Simulation summary

PbSi₅C₂ (Amm2, No. 38); GFN1-xTB (tight binding); lowest optical phonon at the zone centre (negative if imaginary) 80.42 cm⁻¹
CrMo₂Os₆Si₃ (chromium molybdenum osmium silicide) (Immm, No. 71), in the CrMo₂Fe₆Si₃ lattice; r2SCAN meta-GGA (remark: doubtful: it relaxed to a cell whose proportions differ from the given one's by over 8%); lowest optical phonon at the zone centre (negative if imaginary) 96.87 cm⁻¹
Sr4La2AlInO2 (I4/mmm); HISS; lowest optical phonon at the zone centre (negative if imaginary) -32.55 cm⁻¹
Ti3Mo5 (P4mm); DFT (PBEsol); lowest optical phonon at the zone centre (negative if imaginary) 61.56 cm⁻¹; resistivity from phonons at 300 K (in the basal plane) 25.81 μΩ cm; resistivity from phonons at 300 K (along c) 55.71 μΩ cm; electron-phonon coupling constant λ 0.810; electrons' mean free path at 300 K 3.912 nm
Y2GeS (R-3m); PET-OMat-S (machine-learned potential); lowest optical phonon at the zone centre (negative if imaginary) 123.8 cm⁻¹
ReO3-type calcium hexafluorozirconate, under biaxial strain of +2.4% in the (001) plane; DFT (PBEsol); lowest optical phonon at the zone centre (negative if imaginary) 56.91 cm⁻¹; mean electronic relative permittivity 1.957; long-wavelength refractive index (mean over directions) 1.399; birefringence (extraordinary less ordinary index) 0.001
BaPtSb₂ (barium platinum antimonide) (P2/m, No. 10); MACE-MPA-0 (machine-learned potential); lowest optical phonon at the zone centre (negative if imaginary) 65.63 cm⁻¹
TiPt₂Al intermetallic (Fm-3m, No. 225); optB88-vdW; lowest optical phonon at the zone centre (negative if imaginary) -45.60 cm⁻¹
MgZrIrCo intermetallic (F-43m, No. 216), biaxially strained by +3% in the (110) plane, cell otherwise fixed; HSE06 hybrid DFT; lowest optical phonon at the zone centre (negative if imaginary) 161.4 cm⁻¹
ordered Mg₀.₂Cd₀.₄Hg₀.₄S (R3m, No. 160); DFT (PBEsol); lowest optical phonon at the zone centre (negative if imaginary) 20.34 cm⁻¹
CaCrF₆ (calcium chromium fluoride) (R-3m, No. 166), in the SrCrF₆ lattice; DFT (PBEsol); lowest optical phonon at the zone centre (negative if imaginary) -106.7 cm⁻¹
ordered Y₂In₀.₅Al₀.₅ (P-6m2, No. 187); PET-OMat-S (machine-learned potential); lowest optical phonon at the zone centre (negative if imaginary) 74.58 cm⁻¹
Ta4AlW5 (P4/mmm), +1% biaxial strain in the (001) plane, other dimensions held; EAM (force field); lowest optical phonon at the zone centre (negative if imaginary) 46.74 cm⁻¹
NaYSeTe (R3m); vdW-DF-C09; lowest optical phonon at the zone centre (negative if imaginary) 109.1 cm⁻¹
Zr₆Ti₄CuAg intermetallic (I4/mmm, No. 139); PET-MAD-S 1.6 (machine-learned potential); lowest optical phonon at the zone centre (negative if imaginary) 75.88 cm⁻¹
Sb₂S₂Se (R-3m, No. 166), P = 3 GPa; optPBE-vdW; lowest optical phonon at the zone centre (negative if imaginary) 59.23 cm⁻¹
K₄AgCl₅ (potassium silver chloride) (R-3m, No. 166); DFT (PBEsol); lowest optical phonon at the zone centre (negative if imaginary) 39.75 cm⁻¹; mean electronic relative permittivity 2.762; long-wavelength refractive index (mean over directions) 1.662; birefringence (extraordinary less ordinary index) -0.062
Ti₃Sn intermetallic (Pm-3n, No. 223); r2SCAN meta-GGA; lowest optical phonon at the zone centre (negative if imaginary) 94.10 cm⁻¹
A15 V₃Ir, +3% strain along the [001] axis, no transverse cell relaxation; r2SCAN meta-GGA; lowest optical phonon at the zone centre (negative if imaginary) 130.6 cm⁻¹
NaAg₂ScCl₆ (sodium silver scandium chloride) (R-3, No. 148), +1% axial strain in the [1-100] direction; r2SCAN meta-GGA; lowest optical phonon at the zone centre (negative if imaginary) 32.33 cm⁻¹; mean electronic relative permittivity 3.435; long-wavelength refractive index (mean over directions) 1.853
TaIrAu (Imm2); HSE06 hybrid DFT; lowest optical phonon at the zone centre (negative if imaginary) 96.07 cm⁻¹
Rh₃PtGa₂ intermetallic (P-3m1, No. 164); PET-OMat-S (machine-learned potential); lowest optical phonon at the zone centre (negative if imaginary) 80.97 cm⁻¹
HgSc₂SeTe₃ (P1, No. 1); r2SCAN meta-GGA; lowest optical phonon at the zone centre (negative if imaginary) 26.23 cm⁻¹; mean electronic relative permittivity 7.386; long-wavelength refractive index (mean over directions) 2.718
K2NiF4-type rubidium tetrafluorozincate; HSE12; lowest optical phonon at the zone centre (negative if imaginary) 75.81 cm⁻¹
Ti3Mo2 (R-3m); EAM (force field); lowest optical phonon at the zone centre (negative if imaginary) 172.5 cm⁻¹
LaIrSi₃ (lanthanum iridium silicide) (I4mm, No. 107); r2SCAN meta-GGA; lowest optical phonon at the zone centre (negative if imaginary) 113.9 cm⁻¹
Co₃Al₂ intermetallic (R-3m, No. 166); r2SCAN meta-GGA; lowest optical phonon at the zone centre (negative if imaginary) 120.0 cm⁻¹
ordered AuHgScTe₀.₅S₂.₅ (P1, No. 1); DFT (PBEsol); lowest optical phonon at the zone centre (negative if imaginary) 19.12 cm⁻¹; mean electronic relative permittivity 9.265; long-wavelength refractive index (mean over directions) 3.044
LaNi₂ intermetallic (Fd-3m, No. 227), in the LaRh₂ lattice; r2SCAN meta-GGA; lowest optical phonon at the zone centre (negative if imaginary) 70.35 cm⁻¹
Mg2CaBN3 (P63/mmc), -0.5% biaxial strain in the (0001) plane; MACE-MPA-0 (machine-learned potential); lowest optical phonon at the zone centre (negative if imaginary) 62.57 cm⁻¹
Mo2Al3 (C2/m); DFT (PBEsol); lowest optical phonon at the zone centre (negative if imaginary) 143.8 cm⁻¹; electron-phonon coupling constant λ 0.903; electrons' mean free path at 300 K 2.482 nm
PtNi₂Al₃ intermetallic (P4/mmm, No. 123); HSEsol; lowest optical phonon at the zone centre (negative if imaginary) 88.83 cm⁻¹